At the r2SCAN+rVV10 level, BiTeS (#12) shows a formation energy of -0.28 eV/atom.
According to DFT (PBEsol), TiSiC2 (Pmn21) has a formation energy of -0.10 eV/atom.
According to DFT (r2SCAN), Si₂AsNO (#4) has a formation energy of -1.15 eV/atom.
According to DFT (r2SCAN), NaLu₂F₇ (#166) has a formation energy of -4.07 eV/atom.